{"formula": "Li3ClI2", "sg": "Imm2, no. 44", "case": "(001)-plane biaxial strain: +1.5%", "xc": "r²SCAN", "maximum distance from Li to its first-shell neighbors [angstrom]": 2.473, "lattice strain Δd/d_0 of the (001) planes [%]": -2.348}